Simulation summary

G₀W₀@r2SCAN gives Ba3TaO6 (C2/m) a quasiparticle band narrowing at the Fermi energy (G₀W₀ on top of r²SCAN) of -3 %, a G0W0 occupied bandwidth (r2SCAN starting point) of 4.08 eV and a Fermi-level renormalisation factor Z from single-shot GW on r²SCAN of 0.454.